When KPb₂LaCl₈ (potassium lead lanthanum chloride) in Pmmm is calculated with HSE06, the calculated electronic band gap is 4.34 eV. We ran r2SCAN on LaNiIr intermetallic in Imma and found that its plasma frequency is 3.46 eV, its root-mean-square Fermi velocity is 3.49 ×10⁵ m/s, its ρλ is 14.9 ×10⁻¹⁶ Ω m², its minimum plasma frequency is 3.02 eV, its largest principal value of ωp is 3.68 eV and its product of bulk resistivity and mean free path (ρ0λ) along the optimal axis is 13.3 ×10⁻¹⁶ Ω m². When Al2SeO6 in Pnnm is calculated with r2SCAN, the energy above the convex hull is 38 meV per atom, the energy of cohesion is 5.05 eV atom⁻¹ and the density ρ is 4.49 g cm⁻³. When ThTl intermetallic in Pbcm is calculated with r2SCAN, the L* is 82, the CIELAB red-green coordinate a* is 0.00, the yellowness (b*) is 4 and the chroma (C*ab) is 4. We ran HSE06+SOC on Ba2ZnBi2 in Ibam and found that its undoped Seebeck coefficient α at 300 K (scattering rate ∝ DOS) is 75 μV K⁻¹, its undoped Seebeck coefficient α at 600 K (scattering rate ∝ DOS) is 64 μV K⁻¹ and its undoped Seebeck coefficient α at 900 K (scattering rate ∝ DOS) is 55 μV K⁻¹. When ReO3-type WO₃ (under biaxial strain of +2.4% in the (111) plane) is calculated with mBJ, the calculated lowest direct bandgap is 2.721 eV. Measurements on unstrained WO3 (P21/c) find a smallest direct gap of 3.5 eV (direct optical gap, photoelectrochemical). When V₃Mo₂Ru intermetallic in Cmmm is calculated with r2SCAN, the DOS at EF is 0.55 per eV per atom. We ran r2SCAN on Sr₂SiO₄ in P2₁/m and found that its shear modulus is 28.1 GPa, its Young's modulus E is 74.1 GPa, its Poisson's ratio (μ) is 0.32, its density ρ is 4.28 g cm⁻³, its K is 63.7 GPa and its AU is 1.4. Experimentally, Sr2SiO4 (phase not stated) has a density of 4.5 g/cm³. When Y₄SnTe₃ (yttrium tin telluride) in Cmmm is calculated with r2SCAN+rVV10, the DOS at EF is 0.36 per eV per atom. We ran r2SCAN+rVV10 shifted to the HSE06 gap on Tl₂NpI₂Cl₄ in C2/m and found that its calculated offset of the absorption onset above the band gap is 0.29 eV, its photon energy hν at the 10 per micron onset of direct absorption is 4.36 eV, its absorption coefficient at 589 nm from direct transitions is 0.00 per μm and its maximum theoretical PV efficiency for a 0.5-micrometer-thick absorber (direct absorption only) is 7.3 %. When PbTa₂O₆ (lead tantalum oxide) in C2/m is calculated with evGW0@r2SCAN, the calculated lowest direct bandgap is 5.508 eV. When BaGaN (barium gallium nitride) in Cmcm is calculated with r2SCAN, the C44 is 40.5 GPa, the C55 is 34.6 GPa and the C66 is 13.1 GPa. We ran r2SCAN+rVV10 shifted to the HSE06 gap on TeSe₃O in P1 and found that its calculated offset of the absorption onset above the band gap is 0.27 eV, its photon energy hν at the 10 per micron onset of direct absorption is 2.20 eV, its absorption coefficient at 589 nm from direct transitions is 0.00 per μm and its maximum theoretical PV efficiency for a 0.5-micrometer-thick absorber (direct absorption only) is 17.1 %. We ran rVV10 on a free-standing 2D crystal of Hf₂ZrV₂Se₁₀ (hafnium zirconium vanadium selenide) in C2/m (2-layer-thick film) and found that its cleaving energy is 0.44 J m-2. When KGd(SO₄)₂·H₂O in P2₁/c is calculated with r2SCAN, the potassium phonon band centre is 106 cm^-1, the gadolinium phonon band centre is 132 cm^-1, the hydrogen phonon band centre is 1676 cm^-1, the sulfur phonon band centre is 687 cm^-1 and the oxygen phonon band centre is 489 cm^-1. We ran r2SCAN+rVV10 on the (10-1) surface of Tm(OH)2Cl in P21/m (ending in O over H) (remark: 4f levels left out) and found that its mean tensile surface stress (τ11 + τ22)/2 is 1.3 N/m. When the Nᵢ–Oᵢ center in 4H-SiC in P6₃mc is calculated with HSE06 (remark: N_i–O_i can rearrange into a lower defect; at or just beyond a band edge in HSE06), the ε(−1/−3) − Ev is 3.13 eV and the Ec − ε(−1/−3) is 0.01 eV. When Sr₃Ni₂Zn₄ intermetallic in C2/m is calculated with r2SCAN, the maximum ρλ over the transport axes is 34.8 ×10⁻¹⁶ Ω m². When hole-type charge carriers in TlPrTe₂ (thallium praseodymium telluride) in R3̄m is calculated with HSE06, the absolute Seebeck coefficient S(T = 900 K) at doping level N = 1e+18 cm⁻³ is 427 μV K⁻¹, the absolute Seebeck coefficient S(T = 900 K) at doping level N = 1e+19 cm⁻³ is 251 μV K⁻¹ and the absolute Seebeck coefficient S(T = 900 K) at doping level N = 1e+20 cm⁻³ is 102 μV K⁻¹. We ran r2SCAN on Li₂ZnAl₂(CN₂)₅ in C222 and found that its optical dielectric constant calculated with r2SCAN is 2.89. We ran r2SCAN on CrNiAl₂ intermetallic in P4/mmm and found that its plasma frequency is 3.26 eV, its root-mean-square Fermi velocity is 3.48 ×10⁵ m/s, its ρλ is 18.7 ×10⁻¹⁶ Ω m², its minimum plasma frequency is 3.04 eV, its largest principal value of ωp is 3.36 eV and its product of bulk resistivity and mean free path (ρ0λ) along the optimal axis is 18.5 ×10⁻¹⁶ Ω m². We ran r2SCAN+rVV10 with HSE06 band edges on P213 FeSi(100) on I4/mmm Ca4P2O(001) and found that its valence band offset (FeSi relative to Ca₄P₂O) is 0.45 eV and its conduction band offset (FeSi relative to Ca₄P₂O) is -0.13 eV. When Ni3Rh4Ir2 in C2/m is calculated with r2SCAN, the shear modulus is 132 GPa, the Young's modulus E is 340 GPa, the Poisson's ratio (μ) is 0.28, the density ρ is 13.9 g cm⁻³, the K is 261 GPa and the AU is 0.46. We ran CHGNet 0.3.0 (machine-learned potential) on Na₂Fe₂OS₂ in I4/mmm and found that its compression modulus is 50 GPa. When Znᵢ migration in Zn₄InGaO₇ (zinc indium gallium oxide) in P6₃/mmc (ion charge: 2, path: the easiest) is calculated with r2SCAN on a learned potential's paths, the migration barrier Em is 0.86 eV. When Pt₃Ge₂Si₂ in C2/m is calculated with r2SCAN, the C44 is 71.4 GPa, the C55 is 61.9 GPa, the C66 is 87.7 GPa, the C15 is -20.3 GPa, the C25 is 2.3 GPa and the C35 is 0.9 GPa. When a vacancy of C next to a vacancy of C in C in Fd-3m is calculated with r2SCAN, the ε(+2/+1) − Ev is -0.17 eV, the ε(+1/0) − Ev is 0.64 eV, the ε(0/−1) − Ev is 1.82 eV and the ε(−1/−2) − Ev is 2.59 eV. When a (0 1 0) slab of Mn₂SnS₄ (manganese tin sulfide) in Cmmm (half a layer of SnS₂ termination above Mn₂S₂) is calculated with r2SCAN, the mean tensile surface stress (τ11 + τ22)/2 is 1.3 N/m. When In(110) on an Y₂Si₂O₇(110) substrate is calculated with r2SCAN+rVV10 (remark: this method failed a lab check: work of separation), the work of separation per unit area is 0.53 J m-2. When the (121) surface of CuTiO3 in Imm2 is calculated with r2SCAN+U (remark: may be polar), the surface formation energy is 1.10 J m-2. We ran r2SCAN on LaMoO4F in C2/m and found that its lanthanum phonon band centre is 134 cm^-1, its molybdenum phonon band centre is 300 cm^-1, its oxygen phonon band centre is 412 cm^-1 and its fluorine phonon band centre is 231 cm^-1. When a (1 0 1) slab of In₅Sn₂Bi₅ intermetallic in C2/m is calculated with RPBE, the surface formation energy is 0.18 J m-2.